Compound  Symmetry  Method  Result
1T-hafnium diselenide  -  LDA  unit cell volume 69.47 Å³; number of formula units Z 1
PbMn4Se2Te3  I-4m2  r2SCAN  unit cell volume 638.9 Å³; number of formula units Z 2
Ba2Ru2HgAs2  P4/mmm  r2SCAN+rVV10  unit-cell volume (Z = 2) 351.3 Å³
Na  Im-3m  EAM (force field)  volume of the unit cell 78.99 Å³; number of atoms in the cell 2